First-principles data

r2SCAN predicts that Y2Sc2Ga2O [I4/mmm] has an interband ε2 (3 eV) of 9.2 and an interband ε2 (5 eV) of 8.7.
r2SCAN predicts that Sr2RhPt3Zn4 [P-4m2] has an interband ε2 (0.5 eV) of 45, an interband ε2 (0.75 eV) of 35, an interband ε2 (1 eV) of 36, an interband ε2 (1.25 eV) of 30, an interband ε2 (1.5 eV) of 26 and an interband ε2 (2 eV) of 19.
r2SCAN predicts that YHf4N6 [Cmcm] has an interband ε2 (3 eV) of 1.0 and an interband ε2 (5 eV) of 8.1.
r2SCAN gives Ba2Ag3InGe4 [P-4m2] an interband ε2 (0.5 eV) of 65, an interband ε2 (0.75 eV) of 28, an interband ε2 (1 eV) of 18, an interband ε2 (1.25 eV) of 13, an interband ε2 (1.5 eV) of 13 and an interband ε2 (2 eV) of 15.
r2SCAN predicts that Zr2Rh3Pt3 [Pmmm] has an interband ε2 (0.5 eV) of 19, an interband ε2 (0.75 eV) of 33, an interband ε2 (1 eV) of 29, an interband ε2 (1.25 eV) of 24, an interband ε2 (1.5 eV) of 21 and an interband ε2 (2 eV) of 23.
r2SCAN gives Zr2PtGe2 [P4/mbm] an interband ε2 (0.5 eV) of 35, an interband ε2 (0.75 eV) of 32, an interband ε2 (1 eV) of 30, an interband ε2 (1.25 eV) of 31, an interband ε2 (1.5 eV) of 29 and an interband ε2 (2 eV) of 18.
r2SCAN predicts that NiAuAl [I4mm] has an interband ε2 (3 eV) of 11 and an interband ε2 (5 eV) of 6.5.
r2SCAN gives LaFe2Ga2B [P4/mmm] an interband ε2 (3 eV) of 13 and an interband ε2 (5 eV) of 9.8.
r2SCAN predicts that Sr2MgGa4Sn3 [P-4m2] has an interband ε2 (3 eV) of 19 and an interband ε2 (5 eV) of 4.5.
r2SCAN gives SrPd4Si2 [P4_2/mnm] an interband ε2 (0.5 eV) of 61, an interband ε2 (0.75 eV) of 38, an interband ε2 (1 eV) of 35, an interband ε2 (1.25 eV) of 26, an interband ε2 (1.5 eV) of 30 and an interband ε2 (2 eV) of 15.
r2SCAN predicts that LaPd8Cu4 [I4/mmm] has an interband ε2 (3 eV) of 15 and an interband ε2 (5 eV) of 5.6.
r2SCAN gives TaNiZn [P-62m] an interband ε2 (3 eV) of 22 and an interband ε2 (5 eV) of 9.5.